Calculated properties

| compound | symmetry | functional | remark | highest optical phonon frequency at Γ [cm-1] |
|---|---|---|---|---|
| Bi2Ge2S5 | P-3m1, No. 164 | r2SCAN+rVV10 | without LO-TO splitting | 281 |